First-principles data

| Crystal | Space group | Functional | G [GPa] | Young's modulus (Y) [GPa] | Poisson's ratio σ | Theoretical density [g cm⁻³] | K [GPa] | Universal anisotropy |
|---|---|---|---|---|---|---|---|---|
| CCr₃Ta₃ | #227 | r2SCAN | 153 | 387 | 0.26 | 12.6 | 273 | 0.01 |